* AgInMg [F-43m, No. 216]: DFT-r2SCAN (remark: without LO-TO splitting) highest zone-center phonon frequency 194 cm⁻¹